## BaCo4N2 (P-1, triclinic)
DFT-r2SCAN results
cell volume V (Z = 4): 407.4 Å³
volume per atom: 14.55 Å³

## Pb2MgF6 (C2/c, monoclinic)
DFT-HSE06 results
conventional cell volume: 514.1 Å³
number of atoms in the cell: 36
volume per atom: 14.28 Å³

## PbNiCo3O8 (C2/m, monoclinic)
r²SCAN+U results
unit-cell volume: 298.0 Å³
number of formula units Z: 2

## Sn3S4Se2 (Cm, monoclinic)
rVV10 results
cell volume V: 445.6 Å³
number of formula units Z: 2

## MgCd2Se3 (Imm2, orthorhombic)
r²SCAN+rVV10 results
unit cell volume (12 atoms): 330.7 Å³
volume per atom: 27.56 Å³

## YAlB4 (Pbam)
DFT-r2SCAN results
unit cell volume: 244.8 Å³
number of formula units Z: 4

## TiWS2Te2 (P3m1)
r²SCAN+D3(BJ)-ATM results
unit cell volume (Z = 1): 135.3 Å³

## Ruddlesden–Popper Sr3V2O7 (I4/mmm, tetragonal)
CHGNet 0.3.0 (machine-learned potential) results
unit cell volume: 312.3 Å³
number of formula units Z: 2

## Mo2Ru3Al2Rh (Amm2)
DFT-r2SCAN results
unit-cell volume: 227.6 Å³
number of formula units Z: 2
volume per atom: 14.22 Å³

## tetragonal YSi2
r²SCAN-L results
cell volume V: 228.7 Å³
number of atoms in the cell: 12
volume per atom: 19.06 Å³

## ordered Sn0.25Si0.75 (Cm, monoclinic)
DFT-PBE results
cell volume V (8 atoms): 192.0 Å³

## SrC6 (R-3m, rhombohedral)
DFT-r2SCAN results
unit cell volume (hexagonal axes, 21 atoms): 239.8 Å³
volume per atom: 11.42 Å³

## FeTaO4 (F222, orthorhombic)
vdW-DF-cx results
unit-cell volume (Z = 4): 293.8 Å³

## ordered PbTe0.5S0.5 (Pmmm, orthorhombic)
rev-vdW-DF2 results
volume of the unit cell (12 atoms): 365.4 Å³

## BaTiO3 (P-1, triclinic)
HSEsol results
cell volume (30 atoms): 516.0 Å³

## TaBrCl4 (Pmmn)
r²SCAN+rVV10 results
cell volume V (12 atoms): 379.6 Å³